crystal & symmetry & case & theory & remark & E_form (EF at midgap) [eV] \\
\hline
InAsS3 & Pnma & As on In's site, in the growth that favours it most & r2SCAN+rVV10 with HSE06 band edges & further charges may be stable & -0.02 \\
SrSnV2O8 & C2/c, #15 & Vac_Sn center, in the growth limit that most favours this defect & r2SCAN with HSE06 band edges & further charges may be stable & 5.97 \\
Rb2Pd3Se4 & Fddd, #70 & N_Se center, in the growth limit that most favours this defect & r2SCAN+rVV10 with HSE06 band edges & - & 3.19 \\
Ca5Ge3O11 & P-1, #2 & H_i center, in the growth limit that most favours this defect & r2SCAN with HSE06 band edges & - & 0.44 \\
Ca2AgBiS4 & Fmm2 & S vacancy, site 8d at 0.24 0 0.71, in the growth that favours it most & r2SCAN with HSE06 band edges & further charges may be stable & 1.75 \\
SrMgP3O2N5 & P21/c & Sr vacancy, in the growth that favours it most & r2SCAN with HSE06 band edges & - & 1.58 \\
AgScP2Se6 & P-31c, #163 & Sb_Se center, in the growth limit that most favours this defect & r2SCAN+rVV10 with HSE06 band edges & further charges may be stable & 1.75 \\
Pa3Rh3Sb4 & I-43d, #220 & Se_Sb center, in the growth limit that most favours this defect & r2SCAN with HSE06 band edges & further charges may be stable & 0.65 \\
Sc2Se3 & C2/m, #12 & Zn_Sc center, 4g (0, 0.33, 0), in the defect's most favourable growth limit & r2SCAN with HSE06 band edges & - & 0.86 \\
monoclinic AgSnO(PO4) & C2/c, no. 15 & Dy incorporated on the Ag sublattice, in equilibrium with the host's decomposition products & r2SCAN with HSE06 band edges & further charges may be stable & 2.46 \\
MgCd7Te8 & F-43m, #216 & H_i center, in the growth limit that most favours this defect & r2SCAN+rVV10 with HSE06 band edges & - & 1.99 \\
Zn4SeS3 & R3m, #160 & V_Se center, in the growth limit that most favours this defect & r2SCAN with HSE06 band edges & further charges may be stable & 1.50 \\